Calculated properties

Task: estimate the r²SCAN+rVV10 result for CsBaTi$_{5}$NbSb$_{8}$ (Fmm2).
Answer: cell volume 1628 Å³, number of formula units Z 4 and volume per atom 25.43 Å³